Computed values

According to r²SCAN, SrCa₃Ir (C2/m, No. 12) has a 5d orbital population per Ir atom (occupied states) of 8.9 and an occupied Ir 5d band center relative to the Fermi level of -2.01 eV.

According to OFR2, I substituting for Te in Sc2TeSe (R3m) (25% I) has a N(E) within ~0.4 eV of E_F of 0.623 states/eV per atom.

At the HSE level, MgHg₇Cd₂₄Se₃₂ (P4̄3m, No. 215) shows a computed E_gap of 1.2 eV.

According to HSE, the Zr_Si–Fᵢ center in low quartz (SiO₂) (remark: Zr_Si–F_i can rearrange into a lower defect) has a net spin moment at charge 0 of 1 Bohr magnetons and a net spin moment at charge -1 of 0 Bohr magnetons.

According to r²SCAN, Na4CuIn3O8 (C2/m) has a distance to the convex hull of 55 meV/atom, an atomization energy per atom of 4.03 eV atom⁻¹ and a density of 5.39 g/cm^3.

According to r²SCAN, ScTiCu₄ (P4/mmm, No. 123) has a ΔE_f of -0.2 eV atom⁻¹.

According to r²SCAN, the Y₃Sc₃NiTe₂(0001) surface (P6̄2m, No. 189) (outermost layer Sc₃Te₂, subsurface Y₃Ni) has a workfunction of 3.4 eV.

At the r2SCAN+rVV10 level, InPO₄ (011) covered by Nb₃Te₄ (101̄0) (remark: this method failed a lab check: work of separation) shows a work of separation of 1.46 J/m².